compound	space group	theory	total DOS at the Fermi energy calculated with SOC [per eV per atom]
zirconium nickel tin antimonide (Zr10NiSnSb4)	I422, #97	r²SCAN	0.71